Computed values

[r²SCAN+rVV10] TlTmTe2 (space group R-3m): ab-plane hole mass = 0.29 mₑ, effective hole mass along the crystallographic c axis = 0.15 mₑ